Computed values

DFT (r2SCAN) predicts that Cu8P (space group Cmcm) has a conventional cell volume (36 atoms) of 417.2 Å³.
r2SCANh predicts that LiB3N (space group P-3m1) has a unit-cell volume of 78.40 Å³ and a number of atoms in the cell of 10.
DFT (r2SCAN) gives Mn6Ru2Cu (space group I4/mmm) a conventional cell volume (18 atoms) of 245.2 Å³.
HSEsol gives the cesium sodium copper phosphide CsNa2Cu3P2 (space group R-3m) a volume of the unit cell (hexagonal axes, Z = 3) of 521.5 Å³.
DFT (r2SCAN) predicts that Ca4MgB3N6 (space group Im-3m) has a volume of the conventional unit cell (28 atoms) of 359.5 Å³ and a volume per atom of 12.84 Å³.
r2SCAN+rVV10 predicts that the cesium lead zinc oxide Cs8Pb7ZnO12 (space group R3) has a unit cell volume (hexagonal axes) of 2176 Å³ and a number of formula units Z of 3.
DFT (r2SCAN) predicts that the La-Mg-Al compound LaMg11Al (space group C2/m) has a unit cell volume of 609.2 Å³ and a number of formula units Z of 2.
SevenNet-0 (machine-learned potential) gives the Ta-W compound TaW5 (space group P-1) a unit cell volume of 98.56 Å³ and a number of atoms in the cell of 6.
vdW-DF2 gives bcc niobium a unit-cell volume of 38.58 Å³ and a number of atoms in the cell of 2.
DFT (PBEsol) gives Cu2ZnPbS2Se2 (space group Fmm2) a unit cell volume of 694.9 Å³ and a number of atoms in the cell of 32.
hybrid DFT (HSE06) predicts that CdGeTeO6 (space group P312) has a unit-cell volume (Z = 1) of 107.9 Å³.
DFT (r2SCAN) gives the Nb-Ta-Al compound NbTaAl6 (space group C2/m) a unit-cell volume (16 atoms) of 251.2 Å³.
SevenNet-0+D3(BJ) (machine-learned potential) gives the cesium rubidium hydride CsRb3H4 (space group Pm-3m) a unit-cell volume of 225.7 Å³ and a number of formula units Z of 1.
hybrid DFT (HSE06) gives the Mn-Fe-Sn compound Mn2FeSn (space group F-43m) a unit cell volume (Z = 4) of 272.5 Å³.
DFT (PBEsol) gives the scandium indium nitride Sc2InN3 (space group Immm) a unit cell volume of 140.0 Å³ and a number of formula units Z of 2.
DFT (PBE) predicts that Sn2Si4C5Ge (space group P3m1) has a volume of the conventional unit cell (Z = 1) of 168.2 Å³ and a volume per atom of 14.02 Å³.
rev-vdW-DF2 gives B3P2N (space group Cmcm) a unit cell volume (24 atoms) of 317.9 Å³.
MACE-MPA-0 (machine-learned potential) gives calcium zinc oxysulfide (space group P63mc) a conventional cell volume (8 atoms) of 141.5 Å³.
DFT (PBEsol) gives the scandium zirconium nitride ScZrN2 (space group P4/mmm) a volume of the unit cell of 45.76 Å³ and a number of atoms in the cell of 4.
r2SCAN+U gives the barium manganese oxide Ba3MnO4 (space group P-1) a cell volume (16 atoms) of 302.1 Å³ and a volume per atom of 18.88 Å³.
PET-OMat-S (machine-learned potential) predicts that Sn3N4 (space group P31c) has a volume of the unit cell (Z = 4) of 486.7 Å³.
PET-OMat-S (machine-learned potential) gives the hafnium tantalum tungsten silicide Hf4Ta3WSi4 (space group I-42m) a unit cell volume of 424.4 Å³ and a number of atoms in the cell of 24.
PET-MAD-S 1.6 (machine-learned potential) predicts that ZrRhSb (space group F-43m) has a volume of the unit cell of 249.5 Å³ and a number of atoms in the cell of 12.
DFT (r2SCAN) predicts that the silver zinc ruthenium oxide Ag2ZnRuO4 (space group C2/m) has a cell volume V (96 atoms) of 1220 Å³ and a volume per atom of 12.71 Å³.
PBEsol+D3 predicts that the barium calcium oxide Ba4CaO5 (space group I4/m) has a unit cell volume (20 atoms) of 379.9 Å³.
MS2 gives the strontium tin selenide Sr2SnSe5 (space group P21212) a cell volume V (Z = 8) of 1746 Å³ and a volume per atom of 27.28 Å³.
DFT (PBEsol) predicts that the Cr-Pd-Au compound CrPd6Au2 (space group C2/m) (remark: not the ground state) has a conventional cell volume of 268.7 Å³, a number of formula units Z of 2 and a volume per atom of 14.93 Å³.
DFT (r2SCAN) predicts that the strontium copper manganese telluride SrCuMnTe3 (space group P21/m) has a unit cell volume of 337.0 Å³ and a number of formula units Z of 2.
r2SCAN+rVV10 gives the samarium thallium telluride Sm2TlTe (space group R-3m) a cell volume (hexagonal axes, Z = 3) of 368.2 Å³.
DFT (r2SCAN) gives the strontium titanium nitride SrTiN2 (space group R-3m) a volume of the unit cell (hexagonal axes, Z = 3) of 152.8 Å³ and a volume per atom of 12.74 Å³.
PET-OMat-S+D3(BJ) (machine-learned potential) predicts that Al4TeSe2S (space group P3m1) has a volume of the conventional unit cell of 201.0 Å³ and a number of atoms in the cell of 8.
DFT (r2SCAN) predicts that MoRu3Ni2 (space group Amm2) has a cell volume V of 155.3 Å³, a number of atoms in the cell of 12 and a volume per atom of 12.94 Å³.